DFT results

DFT (r2SCAN) predicts that orthorhombic Nb2BaO5 (Pmma) has an energy above competing phases of 43 meV/atom and a states at Fermi level of 0.25 per eV per atom.

r2SCAN+rVV10 predicts that monoclinic NiNaCs2O4 (P21/m) has a largest atomic moment of 2.10 μB, a magnetisation of 0.00 T and a lead of parallel spins over the best other order of -16 meV per magnetic atom.

DFT (PBE) predicts that AlBN2 (P3m1) has a volume of 8.4 Å³/atom.

hybrid DFT (HSE06) predicts that trigonal Al2InSb3 (P3m1) has a theoretical band gap of 1.49 eV.

DFT (r2SCAN) predicts that tetragonal ScCu4O8 (I-4) has a largest atomic moment of 0.12 μB, a magnetisation of 0.08 T, a size of the spin polarisation at Fermi level of 100 % and a lead of parallel spins over the best other order of 8 meV per magnetic atom.

r2SCAN+rVV10, from the Fermi surface gives tetragonal IrLaC (P4/mmm) a mean plasma frequency of 5.91 eV.

r2SCAN+U gives huntite-type lanthanum iron borate a density of 4.36 g/cm³ and an energy above competing phases of 13 meV/atom.

DFT (LDA) predicts that tetragonal B2AlN3 (I-4m2) (remark: doubtful) has a hole mass (harmonic mean over directions) of 0.802 m_e.

hybrid DFT (HSE06) predicts that orthorhombic Li2SiF6 (lithium hexafluorosilicate) (Immm) has a theoretical least direct gap of 9.84 eV.

PBEsol+DMFT on the frontier bands at 1200 K, paramagnetic gives cubic CsCoCl3 (cesium cobalt trichloride) (Pm-3m) (kelvin: 1200) a paramagnet's gap by DMFT on the frontier bands of 2.6 eV, a paramagnet's lasting local moment along one axis by DMFT on the frontier bands of 3 μB and an instantaneous local moment along one axis by DMFT on the frontier bands of 2.98 μB.

DFT (r2SCAN) gives monoclinic Sb2S3 (antimony trisulfide) (Cm) a magnetic moment of 0.00 μB/atom.

DFT (r2SCAN) gives cubic MnLi2Ge (F-43m) a density of 3.97 g/cm³ and a cohesive energy of 2.89 eV/atom.

DFT (r2SCAN) gives K2LiTlF6 (Fm-3m) a magnetic moment of 0.00 μB/atom.

WC gives alpha-titanium (-1.6% isotropic strain within the (0001) plane) a lowest optical phonon at the zone centre (negative if imaginary) of 113.1 cm⁻¹.

DFT (r2SCAN) gives cubic Au2CsAs (Fd-3m) a density of 5.90 g/cm³ and a cohesive energy of 2.95 eV/atom.

DFT (r2SCAN) gives tetragonal Nb3Eu2CsO10 (P4/mmm) (remark: the magnetic order is undecided) a largest atomic moment of 6.63 μB, a magnetisation of 0.66 T, a size of the spin polarisation at Fermi level of 88 % and a lead of parallel spins over the best other order of 2 meV per magnetic atom.

hybrid DFT (HSE06) gives Mg2AsN3 (Cmc21) a magnetic moment of 0.00 μB/atom.

PBEsol+DMFT at 600 K with a fixed double counting gives orthorhombic FeBa2O4 (Cmce) (double counting: fixed, kelvin: 600) a magnetic ions' share of the states at the poorer edge of the gap by DMFT, taken as 0 if there is no gap or a wide band sets it of 0.0 %.

DFT (PBEsol) gives trigonal TaSiN2 (P3m1) an elastic constant C13 of 170.3 GPa, an elastic constant C33 of 439.3 GPa, an elastic constant C44 of 122.8 GPa, a Drude plasma energy (mean over directions) of 3.147 eV, a Drude plasma energy (in the basal plane) of 3.705 eV and a Drude plasma energy (along c) of 1.503 eV.

DFT (r2SCAN) predicts that monoclinic Be2LaH7 (Cm) has a density of 3.14 g/cm³, an energy above competing phases of -11 meV/atom and a cohesive energy of 3.13 eV/atom.

r2SCAN+U predicts that rhombohedral MoGaFe2O6 (R3) has a magnetisation of 0.33 T and a lead of parallel spins over the best other order of -185 meV per magnetic atom.

r2SCAN+rVV10 predicts that orthorhombic SnCsI2Cl (Pmc21) has a mean mass of the heavier carrier of 0.17 mₑ.

r2SCAN+U predicts that hexagonal CaFe2O4 (calcium ferrite) (P-6) has a volume of 10.8 Å³/atom.

PBEsol, Reuss's bound at 300 K predicts that orthorhombic SnAuNa (Pnma) has a Reuss bulk modulus at 300 K by PBEsol of 44.3 GPa.